DFT results

HfNiAs [P-6m2] by DFT-r2SCAN -> imaginary part of the dielectric constant due to interband transitions at 3 eV 12, imaginary part of the dielectric constant due to interband transitions at 5 eV 12
Ir2PdGa3 [P4/mmm] by DFT-r2SCAN -> imaginary part of the dielectric constant due to interband transitions at 0.5 eV 31, imaginary part of the dielectric constant due to interband transitions at 0.75 eV 18, imaginary part of the dielectric constant due to interband transitions at 1 eV 18, imaginary part of the dielectric constant due to interband transitions at 1.25 eV 20, imaginary part of the dielectric constant due to interband transitions at 1.5 eV 19, imaginary part of the dielectric constant due to interband transitions at 2 eV 12
Y2TaMnSi2 [P-4m2] by DFT-r2SCAN -> imaginary part of the dielectric constant due to interband transitions at 3 eV 14, imaginary part of the dielectric constant due to interband transitions at 5 eV 9.2
ScHf2Pd4Ge4 [Immm] by DFT-r2SCAN -> imaginary part of the dielectric constant due to interband transitions at 3 eV 16, imaginary part of the dielectric constant due to interband transitions at 5 eV 9.0
Ca3Cu4Si4 [Immm] by DFT-r2SCAN -> imaginary part of the dielectric constant due to interband transitions at 0.5 eV 43, imaginary part of the dielectric constant due to interband transitions at 0.75 eV 26, imaginary part of the dielectric constant due to interband transitions at 1 eV 20, imaginary part of the dielectric constant due to interband transitions at 1.25 eV 14, imaginary part of the dielectric constant due to interband transitions at 1.5 eV 10, imaginary part of the dielectric constant due to interband transitions at 2 eV 9.4
Ag4Zn4Ga [I4/mmm] by DFT-r2SCAN -> imaginary part of the dielectric constant due to interband transitions at 0.5 eV 70, imaginary part of the dielectric constant due to interband transitions at 0.75 eV 59, imaginary part of the dielectric constant due to interband transitions at 1 eV 44, imaginary part of the dielectric constant due to interband transitions at 1.25 eV 32, imaginary part of the dielectric constant due to interband transitions at 1.5 eV 26, imaginary part of the dielectric constant due to interband transitions at 2 eV 16
Y2IrCu3Ge4 [P-4m2] by DFT-r2SCAN -> imaginary part of the dielectric constant due to interband transitions at 0.5 eV 70, imaginary part of the dielectric constant due to interband transitions at 0.75 eV 50, imaginary part of the dielectric constant due to interband transitions at 1 eV 34, imaginary part of the dielectric constant due to interband transitions at 1.25 eV 24, imaginary part of the dielectric constant due to interband transitions at 1.5 eV 19, imaginary part of the dielectric constant due to interband transitions at 2 eV 15
Co3RhAl4 [P4/mmm] by DFT-r2SCAN -> imaginary part of the dielectric constant due to interband transitions at 0.5 eV 47, imaginary part of the dielectric constant due to interband transitions at 0.75 eV 29, imaginary part of the dielectric constant due to interband transitions at 1 eV 22, imaginary part of the dielectric constant due to interband transitions at 1.25 eV 20, imaginary part of the dielectric constant due to interband transitions at 1.5 eV 18, imaginary part of the dielectric constant due to interband transitions at 2 eV 15
Ca2Ir3PtGa4 [P-4m2] by DFT-r2SCAN -> imaginary part of the dielectric constant due to interband transitions at 3 eV 11, imaginary part of the dielectric constant due to interband transitions at 5 eV 5.0
SrPdSbO6 [P312] by DFT-r2SCAN -> imaginary part of the dielectric constant due to interband transitions at 3 eV 2.8, imaginary part of the dielectric constant due to interband transitions at 5 eV 7.9
Y6AuSe3S2 [C2/m] by DFT-r2SCAN -> imaginary part of the dielectric constant due to interband transitions at 0.5 eV 32, imaginary part of the dielectric constant due to interband transitions at 0.75 eV 36, imaginary part of the dielectric constant due to interband transitions at 1 eV 29, imaginary part of the dielectric constant due to interband transitions at 1.25 eV 25, imaginary part of the dielectric constant due to interband transitions at 1.5 eV 18, imaginary part of the dielectric constant due to interband transitions at 2 eV 8.6
Mo4Co3 [P6/mmm] by DFT-r2SCAN -> imaginary part of the dielectric constant due to interband transitions at 3 eV 24, imaginary part of the dielectric constant due to interband transitions at 5 eV 13